First-principles data

Calculations on SiC in C2, #5 with PET-OMat-S (machine-learned potential) yield a cell volume V of 260.5 Å³ and a number of atoms in the cell of 24. Calculations on Ag3Zr2 in P4/nmm, #129 with DFT (r2SCAN) yield a cell volume V of 193.4 Å³ and a number of formula units Z of 2. Calculations on AlRhTiMg in F-43m, #216 with PET-OMAD-S (machine-learned potential) yield a cell volume V (16 atoms) of 240.7 Å³. Calculations on K2TeO3 in P-3, #147 with hybrid DFT (HSE06) yield a cell volume V of 247.8 Å³ and a number of formula units Z of 2. With r²SCAN+U, we obtain for CrTa2O5N in Pc a cell volume V of 202.7 Å³, a number of formula units Z of 2 and a volume per atom of 11.26 Å³. Calculations on Mg3S2 in R32 with DFT (PBEsol) yield a cell volume V (hexagonal axes, Z = 3) of 308.9 Å³ and a volume per atom of 20.60 Å³. With DFT (PBE), we obtain for Zr2NSe in P4/mmm a cell volume V (Z = 1) of 66.26 Å³. Calculations on SnCaO3 in R3c, #161 with DFT (r2SCAN) yield a cell volume V (hexagonal axes) of 379.2 Å³ and a number of atoms in the cell of 30.